Simulation summary

We ran r2SCAN+rVV10 with HSE06 band edges on orthorhombic GeS(100) covered by W(110) [Im-3m], coincidence cell 2 (remark: this method failed a lab check: a barrier's change between two metals on one substrate) and found that its E_c − E_F at the interface is 0.587 eV and its E_F − E_v at the interface is 1.10 eV. When tetragonal CoNi2 (I4/mmm, tetragonal) is calculated with DFT (r2SCAN), the 3d-projected local density of states at the Fermi level per eV per cobalt atom is 0.77 and the 3d-projected local density of states at the Fermi level per eV per nickel atom is 0.61. We ran rev-vdW-DF2 on trigonal HgSiPH (P3m1, trigonal) and found that its bulk modulus K is 23 GPa. We ran DFT-PBEsol on orthorhombic Mo2PtNi (Pmm2, orthorhombic) and found that its wavenumber of the lowest-lying optical phonon at the Brillouin zone centre (negative if imaginary) is 113.4 cm^-1, its dimensionless electron–phonon coupling λ_el-ph is 0.383 and its 300 K electron mean free path is 5.147 nm. When a thin (100)-oriented layer of Rb2NaMnF6 (thickness of about 12 Å, with substitution of the outermost F by Cl) is calculated with DFT (r2SCAN), the maximum spin magnetic moment on a single atom is 3.579 μB. We ran r2SCAN+rVV10 on a film of cubic Ti3AlC(100) on tetragonal AgIn5Se8(001) (remark: this method failed a lab check: work of separation) and found that its ideal work of separation (W_sep) is 2.33 J m⁻². We ran DFT (r2SCAN) on a (001) slab of monoclinic Sm5Ir2 (C2/c, monoclinic) (terminated by SmIr over Sm) and found that its electron work function is 3.09 eV. When ilmenite NaSbO3 (at T = 300 K) is calculated with DFT (r2SCAN), the third-order force as a percentage of the second-order force for classical thermal displacements is 14, the percentage share of four-phonon interactions in the scattering of heat-conducting phonons is 7 and the Wigner coherence term as a percentage of total κ_L is 2.